Calculated properties

Within r2SCAN, Cu-substituted NiAl (3 of 10 Ni sites) is found to have a volume change vs. the unreacted elements of -9.78 %, a ΔH_f of -0.5578 eV/atom and a reaction energy for formation from competing phases of 0.0086 eV/atom.

ordered Y2Mg0.5Zn2.5 (space group P4/mmm, tetragonal) was studied in r2SCAN, where its energy above hull (E_hull) equals 61 meV/atom, its cohesive energy E_c equals 2.88 eV/atom, its electronic DOS g(E_F) equals 0.73 per eV per atom, its bare electronic specific heat coefficient γ equals 8.55 mJ/(mol K²) and its ρ equals 5.43 g/cm³.

Within r2SCAN, SnGaGe2 (space group I-42d, tetragonal) is found to have an energy above hull (E_hull) of 91 meV/atom, a cohesive energy E_c of 3.37 eV/atom, an electronic DOS g(E_F) of 0.48 per eV per atom, a bare electronic specific heat coefficient γ of 4.52 mJ/(mol K²), a ρ of 5.37 g/cm³ and a formation energy with SOC of 0.090 eV/atom.

Within r2SCAN+rVV10, amorphous Si80La15Zr5 oxynitride with 35% N (remark: a learned potential made the glass) is found to have a vibrational entropy S_vib at 300 K of 1.72 k_B per atom and a zero-point vibrational energy of 98.3 meV/atom.

Within r2SCAN, Al5Pt3Ce (space group Pnma, orthorhombic) is found to have an energy above hull (E_hull) of 0.0 meV/atom, a cohesive energy E_c of 5.43 eV/atom, an electronic DOS g(E_F) of 0.45 per eV per atom, a bare electronic specific heat coefficient γ of 9.45 mJ/(mol K²), a ρ of 9.13 g/cm³ and a formation energy with SOC of -1.093 eV/atom.

SnInZr6 (space group P-6m2, hexagonal) was studied in r2SCAN, where its energy above hull (E_hull) equals 23 meV/atom, its cohesive energy E_c equals 5.31 eV/atom, its electronic DOS g(E_F) equals 0.55 per eV per atom, its bare electronic specific heat coefficient γ equals 10.32 mJ/(mol K²), its ρ equals 7.24 g/cm³ and its formation energy with SOC equals -0.339 eV/atom.

Within r2SCAN, ZnPd14Ni (space group Amm2, orthorhombic) is found to have an energy above hull (E_hull) of 30 meV/atom, a cohesive energy E_c of 4.04 eV/atom, an electronic DOS g(E_F) of 1.02 per eV per atom, a bare electronic specific heat coefficient γ of 38.6 mJ/(mol K²) and a ρ of 11.42 g/cm³.

Within r2SCAN, PtRh4Ca2Sb3 (space group P-4m2, tetragonal) is found to have an energy above hull (E_hull) of 95 meV/atom, a cohesive energy E_c of 4.61 eV/atom, an electronic DOS g(E_F) of 0.76 per eV per atom, a bare electronic specific heat coefficient γ of 17.9 mJ/(mol K²), a ρ of 8.59 g/cm³ and a formation energy with SOC of -0.677 eV/atom.

GaZn2O2N (space group P6_3mc, hexagonal) was studied in r2SCAN, harmonic, where its first phonon band gap edge ratio from r2SCAN (upper/lower, 1 when there is no gap) equals 1.15, its r2SCAN ZPE equals 65.5 meV/atom and its vib. entropy (298 K, r2SCAN) equals 119.4 J/(mol K).

Within r2SCAN, ScPt3Ge2 (space group C2/m) is found to have an energy above hull (E_hull) of 84 meV/atom, a cohesive energy E_c of 5.57 eV/atom, an electronic DOS g(E_F) of 0.37 per eV per atom, a bare electronic specific heat coefficient γ of 5.22 mJ/(mol K²), a ρ of 12.62 g/cm³ and a formation energy with SOC of -0.740 eV/atom.

Within PBEsol+DMFT, Co2FeTe4 (space group C2/m, monoclinic) is found to have an electronic heat capacity coefficient of 25.025 mJ/(mol K²).

Within PBEsol+DMFT, a (001)-oriented film of NiPd4 (approximately 9 Å thick, {100} in cubic notation) is found to have an electronic heat capacity coefficient of 40.050 mJ/(mol K²).

Within r2SCAN, spinel ZnY2S4 is found to have a heat capacity at 50 K and constant volume of 39.2 J/(mol K), a heat capacity at 100 K and constant volume of 96.6 J/(mol K), a heat capacity at 200 K and constant volume of 146.3 J/(mol K), a heat capacity at 298 K and constant volume of 161.0 J/(mol K), a heat capacity at 600 K and constant volume of 170.8 J/(mol K) and a heat capacity at 1000 K and constant volume of 173.6 J/(mol K).

Within r2SCAN, PbPdO2 (space group Imma) is found to have a phonon entropy S_ph(50 K) of 14.0 J/(mol K), a phonon entropy S_ph(100 K) of 36.8 J/(mol K), a phonon entropy S_ph(200 K) of 75.6 J/(mol K), a phonon entropy S_ph(298 K) of 106.0 J/(mol K), a phonon entropy S_ph(600 K) of 168.4 J/(mol K) and a phonon entropy S_ph(1000 K) of 218.0 J/(mol K).

Within PBEsol+DMFT, a (11-20)-oriented surface of InNi2Co2Sb (space group P-6m2, hexagonal) (4.2 Å thick layer) (remark: not the ground state) is found to have an electronic heat capacity coefficient of 77.46 mJ/(mol K²).

Within PBEsol+DMFT, Al4Nb2Lu (space group I4/mmm, tetragonal) (ε_biax = +1% in the (001) plane) is found to have an electronic heat capacity coefficient of 7.945 mJ/(mol K²).

Zr2Na5F13 (space group C2/m, monoclinic) was studied in r2SCAN, where its phonon entropy S_ph(50 K) equals 40 J/(mol K), its phonon entropy S_ph(100 K) equals 142 J/(mol K), its phonon entropy S_ph(200 K) equals 348 J/(mol K), its phonon entropy S_ph(298 K) equals 510 J/(mol K), its phonon entropy S_ph(600 K) equals 830 J/(mol K) and its phonon entropy S_ph(1000 K) equals 1078 J/(mol K).

MgN2O6 (space group Pa-3, cubic) was studied in r2SCAN, where its heat capacity at 50 K and constant volume equals 27.9 J/(mol K), its heat capacity at 100 K and constant volume equals 70.2 J/(mol K), its heat capacity at 200 K and constant volume equals 110.7 J/(mol K), its heat capacity at 298 K and constant volume equals 135.9 J/(mol K), its heat capacity at 600 K and constant volume equals 181.8 J/(mol K) and its heat capacity at 1000 K and constant volume equals 205.2 J/(mol K). Experiment gives it a heat capacity of 33.92 cal/(mol K) (298 K).

Pd3Mn2Mg (space group P2/m, monoclinic) was studied in r2SCAN, where its energy above hull (E_hull) equals 20 meV/atom, its cohesive energy E_c equals 3.99 eV/atom, its electronic DOS g(E_F) equals 0.19 per eV per atom, its bare electronic specific heat coefficient γ equals 2.64 mJ/(mol K²) and its ρ equals 8.34 g/cm³.

Zn4AuNi5 (space group P4/mmm, tetragonal) was studied in r2SCAN, where its energy above hull (E_hull) equals 35 meV/atom, its cohesive energy E_c equals 3.43 eV/atom, its electronic DOS g(E_F) equals 0.53 per eV per atom, its bare electronic specific heat coefficient γ equals 12.4 mJ/(mol K²), its ρ equals 10.38 g/cm³ and its formation energy with SOC equals -0.176 eV/atom.

Within PBEsol+DMFT, HfNi4S4 (space group I-42m) is found to have an electronic heat capacity coefficient of 58.689 mJ/(mol K²).

Within r2SCAN, GaPt2Sc2 (space group C2/c, monoclinic) is found to have an energy above hull (E_hull) of 76 meV/atom, a cohesive energy E_c of 5.59 eV/atom, an electronic DOS g(E_F) of 0.56 per eV per atom, a bare electronic specific heat coefficient γ of 6.55 mJ/(mol K²), a ρ of 10.17 g/cm³ and a formation energy with SOC of -1.132 eV/atom.

Within r2SCAN+rVV10, La8SiBi5 (space group I-4) is found to have an energy above hull (E_hull) of 29 meV/atom, a cohesive energy E_c of 4.74 eV/atom, an electronic DOS g(E_F) of 0.81 per eV per atom, a bare electronic specific heat coefficient γ of 26.7 mJ/(mol K²), a ρ of 7.79 g/cm³ and a formation energy with SOC of -1.054 eV/atom.

Within r2SCAN, Al4GaCu3La2 (space group P-4m2, tetragonal) is found to have an energy above hull (E_hull) of 45 meV/atom, a cohesive energy E_c of 4.16 eV/atom, an electronic DOS g(E_F) of 0.42 per eV per atom, a bare electronic specific heat coefficient γ of 9.8 mJ/(mol K²) and a ρ of 5.64 g/cm³.